Simulation summary

- monoclinic CdN₆ (space group P2₁/c): r2SCAN+D3(BJ) computed smallest direct gap 3.306 eV
- orthorhombic Ca₂Ge, yttrium on the calcium site (Y(Ca)), site 4c at 0.15 0.25 0.58: r2SCAN with HSE06 band edges transition level above valence band (+1/0) 0.73 eV, transition level below conduction band (+1/0) 0.01 eV